Simulation summary

tetragonal BaSr2GaO4F (I4/mcm, tetragonal), vacant F site
functional: r2SCAN with HSE06 band edges
emission width at 300 K (hole capture at charge 0): 0.58 eV

α-Si3N4, Nb atom occupying a Si lattice site, site 6c at 0.08 0.51 0
functional: DD-RSH-CAM
emission width at 300 K (electron capture at charge +1): 0.69 eV

rhombohedral Na4HgP2 (R-3m, rhombohedral), vacant Hg site
functional: r2SCAN+rVV10 with HSE06 band edges
emission width at 300 K (electron capture at charge +1): 0.34 eV

YAgTe2 (P-421m), interstitial Te
functional: r2SCAN+rVV10 with HSE06 band edges
emission width at 300 K (hole capture at charge -1): 0.38 eV

AlN, As atom occupying an Al lattice site
functional: r2SCAN with HSE06 band edges
emission width at 300 K (hole capture at charge 0): 0.70 eV

orthorhombic Ba4PtTi2O10 (Cmce, orthorhombic), Al atom occupying a Ti lattice site
functional: r2SCAN with HSE06 band edges
emission width at 300 K (electron capture at charge 0): 0.57 eV

Rb2Zn2AsP (P-6m2), Al on Zn's site, site 1f at 2/3 1/3 0.5
functional: r2SCAN+rVV10 with HSE06 band edges
emission width at 300 K (hole capture at charge 0): 0.37 eV

orthorhombic Ba4AgAuO6 (Cmcm, orthorhombic), antisite Ba on the Au sublattice
functional: r2SCAN with HSE06 band edges
remark: further charges may be stable
emission width at 300 K (electron capture at charge 0): 0.39 eV